Calculated properties

## CdZr/a-HfO₂
r2SCAN with HSE06 band edges results
remark: a learned potential made the glass; doubtful
Schottky barrier height for holes: 4.30 eV

## AuTa/a-ZrO₂
r2SCAN with HSE06 band edges results
remark: a learned potential made the glass; doubtful
Schottky barrier height for holes: 3.778 eV

## crystalline CdMo/a-ZrO₂, with 7 O/nm² at the interface
r2SCAN with HSE06 band edges results
remark: a learned potential made the glass; doubtful
Schottky barrier height for holes: 3.261 eV

## film of a-Ge₀.₈Si₀.₂O₂ on GaN
r2SCAN with hybrid band edges results
remark: a learned potential made the glass
hole barrier height: 2.588 eV

## Ti₃Co/a-SiO₂
r2SCAN with HSE06 band edges results
remark: a learned potential made the glass; doubtful
Schottky barrier height for holes: 5.57 eV

## film of a-Hf₀.₇Si₀.₃O₂ on Si(100)
r2SCAN with hybrid band edges results
remark: a learned potential made the glass; this method failed its lab check
hole barrier height: 4.00 eV
IPE threshold: 2.99 eV

## crystalline W₃TaC₄/a-ZrO₂
r2SCAN with HSE06 band edges results
remark: a learned potential made the glass; doubtful
Schottky barrier height for holes: 3.924 eV

## crystalline Ru₃Zr/a-ZrO₂
r2SCAN with HSE06 band edges results
remark: a learned potential made the glass; doubtful
Schottky barrier height for holes: 3.723 eV

## AgCu on amorphous HfO2
r2SCAN with HSE06 band edges results
remark: a learned potential made the glass; doubtful
Schottky barrier height for holes: 3.934 eV

## crystalline W3AlN4 on amorphous ZrO2 with 2 O/nm² between them
r2SCAN with HSE06 band edges results
remark: a learned potential made the glass; doubtful
Schottky barrier height for holes: 4.20 eV

## Rh(110)/1L PbI₂ junction
r2SCAN+rVV10 with HSE06 band edges results
remark: the sheet didn't stay whole; this method failed a lab check: a barrier's change between two contacts, against spectra
Schottky barrier height for holes: 1.652 eV

## crystalline IrW/a-HfO₂, with 7 O/nm² at the interface
r2SCAN with HSE06 band edges results
remark: a learned potential made the glass; doubtful
Schottky barrier height for holes: 2.596 eV

## film of a-Be₀.₆Si₀.₄O₁.₄ on GaN
r2SCAN with hybrid band edges results
remark: a learned potential made the glass
hole barrier height: 1.77 eV

## Zr3Ba on amorphous HfO2
r2SCAN with HSE06 band edges results
remark: a learned potential made the glass; doubtful
Schottky barrier height for holes: 4.536 eV

## crystalline Ti₃Tl/a-HfO₂, with 2 O/nm² at the interface
r2SCAN with HSE06 band edges results
remark: a learned potential made the glass; doubtful
Schottky barrier height for holes: 4.34 eV

## film of a-Zn₀.₉Zr₀.₁O₁.₁ on 4H-SiC
r2SCAN with hybrid band edges results
remark: a learned potential made the glass
hole barrier height: 1.702 eV

## Bi₃Ir/a-HfO₂
r2SCAN with HSE06 band edges results
remark: a learned potential made the glass; doubtful
Schottky barrier height for holes: 3.522 eV

## film of a-Sc₀.₅Si₀.₅O₁.₀₇N₀.₄₆ on 4H-SiC
r2SCAN with hybrid band edges results
remark: a learned potential made the glass
hole barrier height: 1.121 eV

## film of a-B₀.₉Ti₀.₁O₁.₅₅ on GaN
r2SCAN with hybrid band edges results
remark: a learned potential made the glass
hole barrier height: 2.57 eV

## Ti₃Ni/a-HfO₂
r2SCAN with HSE06 band edges results
remark: a learned potential made the glass; doubtful
Schottky barrier height for holes: 4.31 eV

## Au₃Ta/a-ZrO₂
r2SCAN with HSE06 band edges results
remark: a learned potential made the glass; doubtful
Schottky barrier height for holes: 3.46 eV

## crystalline Nb₃TaC₄/a-HfO₂, with 2 O/nm² at the interface
r2SCAN with HSE06 band edges results
remark: a learned potential made the glass; doubtful
Schottky barrier height for holes: 2.935 eV

## crystalline NbPt/a-ZrO₂, with 2 O/nm² at the interface
r2SCAN with HSE06 band edges results
remark: a learned potential made the glass; doubtful
Schottky barrier height for holes: 3.734 eV

## crystalline Pt/a-HfSiO₄, with 7 O/nm² at the interface
r2SCAN with HSE06 band edges results
remark: a learned potential made the glass; doubtful
Schottky barrier height for holes: 1.934 eV

## crystalline Ti₃ZrC₄/a-HfO₂, with 2 O/nm² at the interface
r2SCAN with HSE06 band edges results
remark: a learned potential made the glass; doubtful
Schottky barrier height for holes: 4.366 eV

## film of a-Hf₀.₉Ca₀.₁O₁.₁₆N₀.₅ on 4H-SiC
r2SCAN with hybrid band edges results
remark: a learned potential made the glass
hole barrier height: 1.158 eV

## crystalline Ir₃Ru/a-ZrO₂, with 4.5 O/nm² at the interface
r2SCAN with HSE06 band edges results
remark: a learned potential made the glass; doubtful
Schottky barrier height for holes: 2.574 eV

## NbY on amorphous Al2O3
r2SCAN with HSE06 band edges results
remark: a learned potential made the glass; doubtful
Schottky barrier height for holes: 5.025 eV

## Pb₃Sn/a-SiO₂
r2SCAN with HSE06 band edges results
remark: a learned potential made the glass; doubtful
Schottky barrier height for holes: 5.297 eV

## Nb₃Ir contact on InGaP₂(110)
r2SCAN with HSE06 band edges results
remark: this method failed its lab check
Schottky barrier height for holes: 1.26 eV